Computed values

Task: estimate the rSCAN result for C15 Mn₂Zr (remark: doubtful).
Answer: unit-cell volume (24 atoms) 352.4 Å³

Task: estimate the DFT (r2SCAN) result for TiHf₃C₂N₂ (P6̄m2, No. 187).
Answer: volume of the unit cell (8 atoms) 92.66 Å³ and volume per atom 11.58 Å³